Calculated properties

When barium magnesium sulfide (Ba₃MgS₄) (I4̄3m) is calculated with DFT-PBE, the cell volume (Z = 2) is 439.2 Å³.
When Sr₂H₃I (P3̄m1) is calculated with DFT-r2SCAN, the unit cell volume (6 atoms) is 119.3 Å³.
When sodium oxide (Na₂O) (Fm3̄m) is calculated with DFT-HSE06, the volume of the conventional unit cell (Z = 4) is 167.2 Å³ and the volume per atom is 13.93 Å³.
When Ge₃Sn₁₁ (R3m) is calculated with DFT-PBEsol, the volume of the unit cell (hexagonal axes, 42 atoms) is 1354 Å³.
We ran DFT-r2SCAN on LiPdAu2O4 (C2/m) and found that its volume of the conventional unit cell (Z = 2) is 188.8 Å³.
When Cs4CoS2I2 (Immm) is calculated with r2SCAN+rVV10, the conventional cell volume (Z = 4) is 1462 Å³.
When 10H-ZnS is calculated with DFT-HSE06, the unit cell volume is 399.3 Å³ and the number of formula units Z is 10.
When the Y-Ga compound YGa₃ (P6₃/mmc) is calculated with DFT-r2SCAN, the cell volume V (8 atoms) is 153.4 Å³.
When AlInGa₄Te₃S₃ (Cm) is calculated with DFT (LDA), the unit cell volume (24 atoms) is 594.4 Å³.
When Co2Al (P-3m1) is calculated with SevenNet-l3i5 (machine-learned potential), the cell volume V is 69.05 Å³ and the number of formula units Z is 2.
We ran DFT-r2SCAN on RbAlF4 (P4/mmm) and found that its unit-cell volume is 83.60 Å³, its number of atoms in the cell is 6 and its volume per atom is 13.93 Å³.
We ran revPBE on cubic perovskite KMnF₃ and found that its volume of the unit cell is 80.55 Å³ and its number of formula units Z is 1.
When Hg2Ba4CoCuO8 (I4/mmm) is calculated with DFT-PBEsol, the conventional cell volume is 572.3 Å³ and the number of atoms in the cell is 32.
We ran r2SCAN+rVV10 on Si₉Sb (I4̄m2) and found that its unit cell volume (Z = 2) is 423.4 Å³ and its volume per atom is 21.17 Å³.
When the Sc-Ta-Co compound Sc₂TaCo₃ (P4/mmm) is calculated with optPBE-vdW, the conventional cell volume (6 atoms) is 91.00 Å³ and the volume per atom is 15.17 Å³.
When zirconium ruthenium boride (ZrRuB₃) (Cmcm) is calculated with DFT-PBEsol, the unit-cell volume (Z = 4) is 196.4 Å³ and the volume per atom is 9.820 Å³.
We ran DFT-r2SCAN on Sm2Co3Ga9 (Cmcm) and found that its volume of the unit cell (Z = 4) is 880.9 Å³.
We ran DFT-r2SCAN on In₃AsO₄ (P6₃) and found that its unit-cell volume (Z = 2) is 316.8 Å³.
We ran r2SCAN+D3(BJ)+SOC on lithium lutetium bismuth telluride (Li₂LuBiTe₄) (P2/m) and found that its unit cell volume (Z = 1) is 225.8 Å³ and its volume per atom is 28.22 Å³.
When lithium magnesium hafnium selenide (Li₂MgHfSe₄) (P2/m) is calculated with DFT-PBEsol, the cell volume (8 atoms) is 158.9 Å³.
When Lu₂NBi (P4/nmm) is calculated with r2SCAN+SOC, the unit cell volume (8 atoms) is 173.5 Å³.
When ThSi2-type BaGe₂ (I4₁/amd) is calculated with BEEF-vdW, the unit cell volume is 351.5 Å³, the number of formula units Z is 4 and the volume per atom is 29.29 Å³.
When AsCl₇ (R3m) is calculated with PBE+D3, the volume of the conventional unit cell (hexagonal axes, 24 atoms) is 1095 Å³.
When B3 BeTe is calculated with PET-OMAD-S (machine-learned potential), the unit cell volume (8 atoms) is 177.1 Å³.
When As₂SO₈ (Cc) is calculated with r2SCAN+rVV10, the volume of the unit cell is 467.7 Å³ and the number of atoms in the cell is 44.
We ran SevenNet-0 (machine-learned potential) on the Au-Bi compound Au₂Bi (Fd3̄m) and found that its cell volume (24 atoms) is 533.1 Å³.
We ran DFT-HSE06 on Nd₂Hf₂O₇ pyrochlore and found that its conventional cell volume (88 atoms) is 1213 Å³.
We ran DFT-r2SCAN on AlB2-type HfB2 (P6/mmm) and found that its cell volume V (3 atoms) is 29.64 Å³.
We ran DFT-r2SCAN on the La-Ag-Ga compound LaAgGa (C2/m) and found that its unit-cell volume is 287.0 Å³ and its number of formula units Z is 4.
We ran DFT-r2SCAN on calcium iron arsenide (CaFe₂As₂) (P3̄m1) (remark: not the ground state) and found that its unit cell volume (Z = 1) is 96.30 Å³ and its volume per atom is 19.26 Å³.
When iron silicide (FeSi₂) (Cmce) is calculated with HSEsol, the cell volume V is 567.8 Å³, the number of formula units Z is 16 and the volume per atom is 11.83 Å³.
When PtCoGeSi (Pmn21) is calculated with DFT-HSE06, the volume of the unit cell is 110.5 Å³ and the number of atoms in the cell is 8.